First-principles data

| Crystal | Space group | Theory | Remark | Result |
|---|---|---|---|---|
| K6Mn7Sb3O18 | P1 | r2SCAN+U | - | total magnetic moment per formula unit 4.00 μB |
| BaNbMnP2 | I-4m2 | optB88-vdW | another spin order may be lower | total magnetic moment 1.71 μB/formula unit |
| Sc3Ni4Si4 | Immm | r2SCAN+rVV10 | - | total magnetization 0.00 μB per formula unit |
| VAu3 | P63/mmc | DFT (PBEsol) | not the ground state | total magnetic moment per formula unit 2.53 μB |
| AuPb4 | Ccce | r2SCAN meta-GGA | - | total spin moment 0.00 μB/formula unit |
| HfTa4Fe5 | P4/mmm | r2SCAN meta-GGA | - | total magnetic moment 4.07 μB per formula unit |
| TmFeO3 | Pnma | DFT (PBE) | in its own antiferromagnetic order; 4f moments left out | net moment 0.00 μB/formula unit |
| Na3CaNi4O8 | C2/m | r2SCAN meta-GGA | the magnetic order is undecided | net magnetic moment 5.00 μB per formula unit |
| As2P2S4 | C2/c | r2SCAN meta-GGA | - | total spin moment 0.00 μB per formula unit |
| AcSnN | C2/m | r2SCAN+rVV10 | - | total spin moment per formula unit 0.00 μB |
| NbCrIr6 | P4/mmm | r2SCAN meta-GGA | another spin order may be lower | net moment per formula unit 1.67 μB |
| Ba2MgUO6 | Fm-3m | HSE06 hybrid DFT | - | magnetic moment per formula unit 0.00 μB |
| CaMgZn2Si2 | P-6m2 | r2SCAN meta-GGA | - | total spin moment 0.00 μB per formula unit |
| Rb5I3BrCl | I4mm | r2SCAN+rVV10 | - | total spin moment 0.00 μB/formula unit |
| Lu3ZrN4 | Pm-3m | r2SCAN meta-GGA | - | total magnetic moment 0.00 μB/formula unit |
| CsAlF4 | I-42m | DFT (PBE) | - | magnetic moment per formula unit 0.00 μB |
| MoGeSi | I4/mmm | r2SCAN meta-GGA | - | magnetic moment per formula unit 0.00 μB |
| wurtzite AlAs | P63mc | HSEsol | - | net moment 0.00 μB/formula unit |
| C15 CeNi2 | - | DFT (PBE) | - | magnetic moment 0.00 μB per formula unit |
| CoCu3 | C2/m | DFT-LDA | another spin order may be lower | total spin moment 1.41 μB per formula unit |
| LaRuAsO | P4/nmm | DFT (PBE) | - | magnetic moment per formula unit 0.00 μB |
| HfTi7(CO3)16 | P-1 | r2SCANh | - | total spin moment 0.00 μB per formula unit |
| CaGa2I4 | C2/m | r2SCAN+rVV10 | - | total magnetic moment per formula unit 0.00 μB |
| Y2CoPd3 | R-3m | HSE06 hybrid DFT | another spin order may be lower | net moment per formula unit 1.37 μB |